Zr6SnBi2 in P-62m, (0001) surface, ending in Zr3Bi2 over Zr3Sn / DFT (r2SCAN) / vacuum work function: 3.65 eV